* Fe$_2$SnTi$_2$ in No. 127: DFT (r2SCAN) unit cell volume 155.5 Å³, number of formula units Z 2
* Ca$_6$O$_8$Ru in No. 225: DFT (r2SCAN) unit cell volume (60 atoms) 838.8 Å³
* RbCd2AsSe in I-4m2: BLYP unit cell volume (10 atoms) 376.4 Å³
* AlCu$_2$InTe$_4$ in No. 121: DFT-PBEsol unit cell volume 450.4 Å³, number of formula units Z 2
* MgHgZn2Te4 in I-42m: PET-OMat-S+D3(BJ) (machine-learned potential) unit cell volume 495.8 Å³, number of formula units Z 2, volume per atom 30.99 Å³
* TeZn in No. 160: DFT-PBEsol unit cell volume (hexagonal axes) 502.4 Å³, number of formula units Z 9
* C$_3$Mo$_2$Nb$_3$Ti in No. 146: r2SCAN+SOC unit cell volume (hexagonal axes) 359.8 Å³, number of atoms in the cell 27, volume per atom 13.32 Å³
* Cu$_2$HfO$_4$Zn in No. 164: DFT-PBEsol unit cell volume 99.28 Å³, number of formula units Z 1
* ordered Sn$_{0.5}$Si$_{0.5}$O$_2$ in No. 14: MACE-MPA-0 (machine-learned potential) unit cell volume (12 atoms) 121.6 Å³, volume per atom 10.13 Å³
* AgTi$_2$ in No. 139: EAM (force field) unit cell volume 107.4 Å³, number of formula units Z 2
* Pb$_6$S$_2$SeTe$_3$ in No. 12: LAK unit cell volume (Z = 2) 801.3 Å³
* Cu$_9$GeHg$_2$ in No. 123: DFT (r2SCAN) unit cell volume 159.5 Å³, number of formula units Z 1
* Bi$_{10}$KLa$_2$Ti$_6$ in No. 69: r2SCAN+rVV10 unit cell volume (76 atoms) 2072 Å³, volume per atom 27.26 Å³
* IrLa$_3$O$_7$ in No. 63: r2SCAN+rVV10 unit cell volume (Z = 4) 629.2 Å³, volume per atom 14.30 Å³
* Pt2Pd3 in Immm: DFT-PBE unit cell volume (Z = 2) 153.7 Å³
* MgCd2S2Se in P3m1: DFT-PBEsol unit cell volume 150.7 Å³, number of atoms in the cell 6
* B$_8$O$_3$Sc$_7$ in No. 187: DFT (r2SCAN) unit cell volume (18 atoms) 187.0 Å³
* La$_2$SbTe in No. 123: PET-OMat-S (machine-learned potential) unit cell volume (Z = 1) 138.0 Å³
* HgScAu in P-62m: DFT (r2SCAN) unit cell volume (Z = 3) 179.8 Å³
* C$_4$Ni$_{13}$Tm$_4$ in No. 65: DFT-PBE unit cell volume 531.7 Å³, number of atoms in the cell 42
* AlCaPt in No. 62: DFT (r2SCAN) unit cell volume 238.7 Å³, number of atoms in the cell 12
* Al$_3$GaZr$_2$ in No. 69: DFT (r2SCAN) unit cell volume 851.6 Å³, number of formula units Z 8
* zinc-blende ZnS in F-43m: DFT-PBEsol unit cell volume 153.2 Å³, number of formula units Z 4
* PbAl2O(BO3)2 in R32: hybrid DFT (HSE06) unit cell volume (hexagonal axes) 510.5 Å³, number of atoms in the cell 36
* LiCo2Sn in Fm-3m: DFT (r2SCAN) unit cell volume (16 atoms) 202.9 Å³
* SnGePb6 in P-42m: PET-OMAD-S (machine-learned potential) unit cell volume 303.9 Å³, number of formula units Z 1
* RuSi$_2$ in No. 123: PET-OMat-S (machine-learned potential) unit cell volume (Z = 1) 43.61 Å³
* PbTh in No. 166: DFT (r2SCAN) unit cell volume (hexagonal axes) 182.1 Å³, number of formula units Z 3
* C$_{13}$H$_{11}$CuN$_3$O$_2$S in No. 2: r2SCAN+rVV10 unit cell volume 613.2 Å³, number of atoms in the cell 62
* In$_2$Ir$_2$La in No. 139: DFT-PBEsol unit cell volume (Z = 2) 216.2 Å³
* SiC in R-3m: DFT-PBE unit cell volume (hexagonal axes) 133.1 Å³, number of atoms in the cell 12
* Ag$_2$Ni$_2$O$_6$Pt in No. 12: r2SCAN+U unit cell volume (22 atoms) 261.6 Å³